Within r2SCAN+U, double perovskite NaLaFeWO6 is found to have a me* (DOS) of 13 m₀, a Nc at room temperature of 1.2e+21 cm⁻³, a separation between the lowest conduction band and the next one of the same spin of 0.00 eV, an effective hole mass of 6.6 m₀, a mdh* of 15 m₀ and a NV (300 K) of 1.5e+21 cm⁻³.